{"formula": "CuMnO2", "sg": "P-1", "case": "+2% (001) biaxial strain", "xc": "r²SCAN", "maximum first-shell Mn–neighbour separation r_max [angstrom]": 1.951, "(001) out-of-plane strain [%]": -1.004}